First-principles data

1. ZrGe2(001)/B4C(010) junction: r²SCAN+rVV10 minimum distance across the interface d_min 1.97 angstrom, interface dipole potential step ΔV 0.0155 eV
2. P63/mmc Ti2AlN(0001) on Fd-3m C(111): r²SCAN+rVV10 minimum distance across the interface d_min 2.09 angstrom
3. NdSe(100)/V2O5(001) junction: r²SCAN+rVV10 minimum distance across the interface d_min 2.24 angstrom, interface dipole potential step ΔV -4.72 eV
4. NbAs2(001)/Cu3NbS4(110) junction: r²SCAN+rVV10 minimum distance across the interface d_min 2.34 angstrom, interface dipole potential step ΔV -2.16 eV
5. Fm-3m La(100) on I41/a SrZnF4(001): r²SCAN+rVV10 minimum distance across the interface d_min 2.39 angstrom, interface dipole potential step ΔV -1.05 eV
6. HfB2(0001)/ErAuSn(110) junction: r²SCAN+rVV10 minimum distance across the interface d_min 2.82 angstrom, interface dipole potential step ΔV 0.841 eV
7. I4/mcm CuAl2(101) on P63/m Si3N4(10-10): r²SCAN+rVV10 minimum distance across the interface d_min 1.86 angstrom, interface dipole potential step ΔV -0.78 eV
8. Pmmn Ag3Sn(100) on P6322 SrTa4O11(11-20): r²SCAN+rVV10 minimum distance across the interface d_min 2.06 angstrom